* TiP2S6 (R3): r2SCAN+rVV10 bulk-to-shear modulus ratio 1.45, longitudinal sound velocity 4.22 km s⁻¹, transverse wave speed c_T 2.53 km s⁻¹, mean sound velocity v_m 2.80 km s⁻¹, T_D 297 K, theoretical minimum κ_L 0.66 W/(m K)
* In3Mg9Ba (C2/m): r2SCAN 11 component of the elastic stiffness tensor in Voigt notation 71.7 GPa, 12 component of the elastic stiffness tensor in Voigt notation 22.0 GPa, 13 component of the elastic stiffness tensor in Voigt notation 21.3 GPa, 22 component of the elastic stiffness tensor in Voigt notation 75.6 GPa, 23 component of the elastic stiffness tensor in Voigt notation 21.0 GPa, 33 component of the elastic stiffness tensor in Voigt notation 77.1 GPa
* NbTe3Br (C2/c), temperature: 600, bands: hse06, carriers: electrons, doping: 19: AMSET without the carriers' screening of phonons (r2SCAN's bands fitted to HSE06's, with spin-orbit coupling) ratio of POP to total scattering rate for electrons in the pristine crystal at T = 600 K 85 %, 1/τ_POP (electrons, pure crystal, 600 K) 91.2 per ps, AMSET-predicted Seebeck coefficient α at 600 K for 10¹⁹ cm⁻³ electron doping -453 μV/K
* MoVP2 (P63/mmc): r2SCAN lattice parameter a 3.185 Å, unit cell dimension c 12.60 Å, calculated density 6.268 g/cm^3, average distance from each atom to its closest neighbor 2.407 Å
* IrLiRb2Br6 (P-3m1): rev-vdW-DF2 formation energy from the elements -1.40 eV atom⁻¹
* ZnY2Si (P21/m): r2SCAN EFG tensor eigenvalue V_zz for Zn 1.57 ×10²¹ V/m², EFG asymmetry parameter η at the Zn site 0.16, magnitude of e²qQ/h at the Zn site 4.63 MHz, highest zero-field quadrupole resonance frequency of the Zn nuclei 1.38 MHz, EFG tensor eigenvalue V_zz for Si -0.65 ×10²¹ V/m², EFG asymmetry parameter η at the Si site 0.43
* Hf4AuInC2 (P-6m2): r2SCAN Bader partial charge averaged over Hf sites 1.71 e, Bader partial charge averaged over Au sites -1.37 e, Bader partial charge averaged over In sites -0.94 e, Bader partial charge averaged over C sites -2.27 e
* hydrogen iodide (Pnma): DD-RSH-CAM calculated band gap 6.43 eV